DFT results

PBE+D3(BJ) run on Hg2ZnSe3 (space group C2) finished: cell volume = 291.6 Å³, number of formula units Z = 2, volume per atom = 24.30 Å³
WC run on NiAl6 (space group R-3) finished: cell volume (hexagonal axes) = 312.9 Å³, number of formula units Z = 3, volume per atom = 14.90 Å³